With r²SCAN + SOC, we obtain for electrons in Ag5(PO4)Se (P4/nmm) (remark: The undoped crystal's own electrons and holes change the coefficient by 10 μV/K or more up to 10¹⁸ per cm³ at 600 K and up to 10¹⁹ at 900 K, and the second set's often at heavier doping and lower temperature too. Those values hang on the gap, and on giving electrons and holes the same relaxation time. r2SCAN usually makes a gap too narrow. HSE06 gives these bands a gap of 1.34 eV) a Seebeck coefficient α for a doping density of 1e+18/cm³ at room temperature of -335 uV/K, a Seebeck coefficient α for a doping density of 1e+19/cm³ at room temperature of -154 uV/K and a Seebeck coefficient α for a doping density of 1e+20/cm³ at room temperature of -46 uV/K. Calculations on Hf6TiSb2 (P-62m) with DFT (r2SCAN) yield an atomic volume of 22 A^3/atom.